As2K4Pt in R-3m / r2SCAN+rVV10 / r.m.s. amplitude of thermal vibration of K along the c-axis at T = 298 K 0.193 angstrom / K RMS displacement ⊥ c at 298 K 0.166 angstrom / r.m.s. amplitude of thermal vibration of Pt along the c-axis at T = 298 K 0.147 angstrom / Pt RMS displacement ⊥ c at 298 K 0.136 angstrom / r.m.s. amplitude of thermal vibration of As along the c-axis at T = 298 K 0.145 angstrom / As RMS displacement ⊥ c at 298 K 0.164 angstrom
BeCdP4Si2 in I-4 / DFT (r2SCAN) / r.m.s. amplitude of thermal vibration of Be along the c-axis at T = 298 K 0.094 angstrom / Be RMS displacement ⊥ c at 298 K 0.094 angstrom / r.m.s. amplitude of thermal vibration of Cd along the c-axis at T = 298 K 0.097 angstrom / Cd RMS displacement ⊥ c at 298 K 0.093 angstrom / r.m.s. amplitude of thermal vibration of Si along the c-axis at T = 298 K 0.074 angstrom / Si RMS displacement ⊥ c at 298 K 0.077 angstrom
As4Hf2Ni4Zr in Pm / DFT (r2SCAN) / rms vibrational amplitude of Hf in the a direction at 298 K 0.067 angstrom / √⟨u_b²⟩ of Hf at 298 K 0.067 angstrom / r.m.s. amplitude of thermal vibration of Hf along the c-axis at T = 298 K 0.063 angstrom / rms vibrational amplitude of Zr in the a direction at 298 K 0.060 angstrom / √⟨u_b²⟩ of Zr at 298 K 0.066 angstrom / r.m.s. amplitude of thermal vibration of Zr along the c-axis at T = 298 K 0.068 angstrom
Ba2O13Ti6 in C2/m / r2SCAN+U / rms vibrational amplitude of O in the a direction at 298 K 0.082 angstrom / √⟨u_b²⟩ of O at 298 K 0.081 angstrom / r.m.s. amplitude of thermal vibration of O along the c-axis at T = 298 K 0.079 angstrom